Computed values

hexagonal BN (0001) contacted by hexagonal NbSi₂ (0001); r2SCAN+rVV10 with HSE06 band edges (remark: this method failed a lab check: a barrier's change between two metals on one substrate); Schottky barrier height for electrons: 2.49 eV; Schottky barrier height for holes: 3.03 eV
α-GaGeTe (0001) contacted by cubic FeRh (111); r2SCAN+rVV10 with HSE06 band edges (remark: this method failed a lab check: a barrier's change between two metals on one substrate); Schottky barrier height for electrons: 0.363 eV; Schottky barrier height for holes: 0.441 eV
C-type Dy₂O₃ (110) contacted by H-phase Ti₂AlN (0001); r2SCAN+rVV10 with HSE06 band edges (remark: this method failed a lab check: a barrier's change between two metals on one substrate; 4f levels left out); Schottky barrier height for electrons: 1.07 eV; Schottky barrier height for holes: 4.42 eV
orthorhombic perovskite CaMnO₃ (010) contacted by tetragonal NbAs (001); r2SCAN+rVV10 with HSE06 band edges (remark: this method failed a lab check: a barrier's change between two metals on one substrate); Schottky barrier height for electrons: -0.37 eV; Schottky barrier height for holes: 2.28 eV
Zn (0001)/bixbyite-type Sc₂O₃ (110) interface; r2SCAN+rVV10 with HSE06 band edges; Schottky barrier height for electrons: 2.03 eV
Y₃Si₅/Si (110) contact, with Pt segregation; r2SCAN with HSE06 band edges (remark: this method failed its lab check); Schottky barrier height for electrons: 0.52 eV; Schottky barrier height for holes: 0.60 eV
cubic ZnGa₂O₄ (100) contacted by bcc Cr (100); r2SCAN+rVV10 with HSE06 band edges (remark: this method failed a lab check: a barrier's change between two metals on one substrate); Schottky barrier height for electrons: 0.71 eV; Schottky barrier height for holes: 3.71 eV
hexagonal BN (0001) contacted by pyrochlore Bi₂Ru₂O₇ (111); r2SCAN+rVV10 with HSE06 band edges (remark: this method failed a lab check: a barrier's change between two metals on one substrate); Schottky barrier height for electrons: 2.27 eV; Schottky barrier height for holes: 3.25 eV
1L-MoTe₂/HfSiS; r2SCAN+rVV10 with HSE06 band edges (remark: this method failed a lab check: a barrier's change between two contacts, against spectra); Schottky barrier height for electrons: 1.00 eV; Schottky barrier height for holes: 0.375 eV
I41/amd YSi2(001) on Pnma YScO3(001); r2SCAN+rVV10 with HSE06 band edges (remark: this method failed a lab check: a barrier's change between two metals on one substrate); Schottky barrier height for electrons: 2.38 eV; Schottky barrier height for holes: 3.92 eV
cubic BaO (100) contacted by monoclinic Pt₃Si (110); r2SCAN+rVV10 with HSE06 band edges (remark: this method failed a lab check: a barrier's change between two metals on one substrate); Schottky barrier height for electrons: 1.49 eV; Schottky barrier height for holes: 1.73 eV
amorphous Zr0.9Dy0.1O1.95 on 4H-SiC; r2SCAN with hybrid band edges (remark: a learned potential made the glass; this method failed a lab check: barrier for electrons; 4f levels left out); conduction band discontinuity (barrier for electrons): 0.326 eV
tetragonal BaO₂ (110) contacted by tetragonal MoO₂ (100); r2SCAN+rVV10 with HSE06 band edges (remark: this method failed a lab check: a barrier's change between two metals on one substrate); Schottky barrier height for electrons: 2.80 eV; Schottky barrier height for holes: 1.06 eV
cubic ZnS (111)A contacted by rhombohedral PdCoO₂ (0001); r2SCAN+rVV10 with HSE06 band edges (remark: this method failed a lab check: a barrier's change between two metals on one substrate); Schottky barrier height for electrons: 0.97 eV; Schottky barrier height for holes: 2.44 eV
Ir(111) on HfO2(−111) (baddeleyite structure); r2SCAN+rVV10 with HSE06 band edges; Schottky barrier height for electrons: 2.59 eV
NbSi₂/InGaAs₂ (001) contact; r2SCAN with HSE06 band edges (remark: this method failed a lab check: a barrier's change between two contacts on one III–V crystal; this method failed a lab check: a barrier's change between two nitrides or other such compounds on Si or Ge); Schottky barrier height for electrons: -0.230 eV; Schottky barrier height for holes: 0.749 eV